Computed values

Task: estimate the r2SCAN result for K3PbTi2(CN2)6 (R3, No. 146).
Answer: volume of the unit cell (hexagonal axes, 72 atoms) 1049 Å³